Computed values

| Compound | Symmetry | System | measured | Theory | Remark | Result |
|---|---|---|---|---|---|---|
| Sc2SiSe | #166 | - | - | r²SCAN | - | mean Bader basin volume (Sc) 11.4 Å³; mean Bader basin volume (Si) 30.0 Å³; mean Bader basin volume (Se) 29.7 Å³ |
| BaTeSe | C2 | - | - | HSE | - | calculated band gap 1.23 eV |
| NbEuBa2O6 | #15 | - | NbEuBa2O6 (Fm-3m): density 6.75 g/cm³ | r²SCAN | - | energy above hull 0.0 meV/atom; cohesive energy 6.16 eV/atom; density 6.61 g/cm³ |
| AuHf4GeC2 | #187 | biaxially strained by -1.5% in the (0001) plane | - | r²SCAN | - | density of states within about 0.2 eV of the Fermi level 0.435 states/eV per atom; energy relative to the unstrained cell 7.525 meV/atom; mean in-plane stress, positive in tension -5.041 GPa |
| Yb2KCsP2 | #99 | - | - | r²SCAN+rVV10 | - | rms displacement along one axis at 298 K (Cs) 0.169 Å; rms displacement along one axis at 298 K (K) 0.219 Å; rms displacement along one axis at 298 K (Yb) 0.120 Å; rms displacement along one axis at 298 K (P) 0.124 Å |
| Fe4TiSi3 | #123 | - | - | r²SCAN | - | mean phonon frequency 309 cm-1; Debye temperature of the mean phonon frequency 593 K; widest phonon gap 0 cm-1; zero point energy 57.5 meV/atom; isochoric specific heat at 298 K 0.465 J/(g K) |
| Zn2Cd3Se3STe | #8 | - | - | HSE | - | highest zone-centre vibration of the computed cell 294.7 cm⁻¹; energy of mixing from Cd3Zn2Se4Te and Cd3Zn2S4Te in the Imm2 structure -0.285 meV/atom |
| bixbyite-type praseodymium sesquioxide | - | - | - | r²SCAN | 4f levels left out | gap slope with pressure 24.2 meV/GPa; calculated gap slope with log volume -3.11 eV; calculated least direct gap slope with log volume -3.04 eV; hydrostatic bulk modulus 128 GPa |
| Rh2BaP2 | #139 | - | - | r²SCAN | - | specific heat at 300 K 0.295 J/(g K) |
| MnNa2Br6 | #14 | - | - | r²SCAN+U+rVV10 | - | electron mass (along b) 1.6 m_e; electron mass (normal to the ab plane) 1.7 m_e; electron mass (along a) 2.2 m_e |
| Sc4As3Te | Cmmm | - | - | r²SCAN | - | volume 21.7 Å³/atom |
| Na2TcBr6 | P21/c | - | - | r²SCAN+rVV10 | - | nearest neighbours (Tc–Br) 2.52 Å; nearest neighbours (Na–Br) 2.95 Å |
| rhodium silicide (100) (P213) grown on MgCu2(100) (Fd-3m) | - | - | - | r²SCAN+rVV10 | - | work of separation 3.35 J/m²; shortest distance across 2.32 Å; contact potential 0.37 eV |
| hafnium pentatelluride | #63 | - | - | r²SCAN+rVV10 | - | mean phonon frequency 104 cm-1; Debye temperature of the mean phonon frequency 199 K; widest phonon gap 30 cm-1; zero point energy 19.3 meV/atom; isochoric specific heat at 298 K 0.179 J/(g K) |
| C14H18Cl2N2O2 | #2 | - | - | r²SCAN+rVV10 | - | mean electron effective mass 3.70 m_e |
| TiSi2S6 | P-31m | - | - | MACE-MPA-0 (machine-learned potential) | - | bulk modulus 86 GPa |
| Nb3ScYC4 | #8 | biaxially strained by +2.4% in the (001) plane | - | GAM | - | density of states within about 0.2 eV of the Fermi level 0.365 states/eV per atom |
| BiHgSr2P | #11 | - | - | r²SCAN+rVV10 | - | states at the Fermi level 0.002 per eV per atom |
| TiSeS4 | #10 | biaxially strained by -1.2% in the (100) plane | - | r²SCAN+D3(BJ) | - | median energy of the optical transitions 2.428 eV; energy relative to the unstrained cell 3.456 meV/atom; mean in-plane stress, positive in tension -2.168 GPa |
| R-3c TeO3(01-12) on C2/c BiVO4(010) | - | - | - | r²SCAN+rVV10 | - | work of separation 1.97 J/m²; shortest distance across 1.94 Å; interface dipole 2.01 eV |
| monoclinic gallium(III) oxide | - | iron on the gallium site (Fe_Ga), Wyckoff 4i, at 0.34 0 0.19 in direct coordinates | Ga2O3 (β, C2/m): defect level below the conduction band 0.8 eV (for Fe, deep acceptor, mainly on octahedral Ga(II) site), defect level below the conduction band 0.8 eV (single crystal, for Fe, acceptor, Fe on Ga site, E2 electron trap, approximate) | HSE | - | transition level above valence band (+2/+1) 0.16 eV; transition level below conduction band (+2/+1) 4.04 eV; transition level above valence band (+1/0) 0.49 eV; transition level below conduction band (+1/0) 3.72 eV; transition level above valence band (0/-1) 3.66 eV; transition level below conduction band (0/-1) 0.55 eV |
| zinc hypophosphite | #51 | P 2p photoelectron line, reference: CoP, in space group 62 | - | r²SCAN | - | binding energy from the valence band top 130.48 eV; binding energy shift 0.98 eV; initial state part of the shift -1.80 eV; screening part of the shift 2.78 eV |
| amorphous In95Hf5 oxide | - | - | - | r²SCAN | a learned potential made the glass | static dielectric constant 17.327 |
| Ag3SbO4 | P41 | - | - | r²SCAN | - | density 7.58 g/cm³; energy above competing phases 4 meV/atom; cohesive energy 3.59 eV/atom |